Computed values

Crystal	Space group	Functional	Result
rhombohedral Li8NpO6	R-3	r2SCAN+U	avg. Bader charge (Li) 0.88 e; avg. Bader charge (Np) 2.38 e; avg. Bader charge (O) -1.57 e
Rb5Cd2Tl11	Amm2	r²SCAN	avg. Bader charge (Rb) 0.71 e; avg. Bader charge (Cd) -0.04 e; avg. Bader charge (Tl) -0.32 e
LiCrP2S6	C2/c	r2SCAN+rVV10	avg. Bader charge (Li) 0.90 e; avg. Bader charge (Cr) 1.41 e; avg. Bader charge (P) 1.27 e; avg. Bader charge (S) -0.81 e
monoclinic GdTa3O9	C2/m	r²SCAN	avg. Bader charge (Gd) 2.25 e; avg. Bader charge (Ta) 3.05 e; avg. Bader charge (O) -1.27 e
SrFePuO6	P-31c	r2SCAN+U	avg. Bader charge (Sr) 1.71 e; avg. Bader charge (Fe) 1.92 e; avg. Bader charge (Pu) 2.75 e; avg. Bader charge (O) -1.06 e
hexagonal Pt3In	P63/mmc	r²SCAN	avg. Bader charge (Pt) -0.38 e; avg. Bader charge (In) 1.13 e
tetragonal BaScBi	I4/mmm	r2SCAN+rVV10	avg. Bader charge (Ba) 1.09 e; avg. Bader charge (Sc) 0.86 e; avg. Bader charge (Bi) -1.95 e
Cr3SeI7	P3m1	r2SCAN+U+rVV10	avg. Bader charge (Cr) 1.24 e; avg. Bader charge (Se) -0.71 e; avg. Bader charge (I) -0.43 e